First-principles data

Q: What does r2SCAN give for ordered Al0.75Ga0.25O (No. 1) (uniaxial strain ∥ [001]: +2.4%)?
A: The energy difference ΔE with respect to the unstrained lattice is 3.593 meV per atom and the uniaxial normal stress (compression negative) is 3.256 GPa.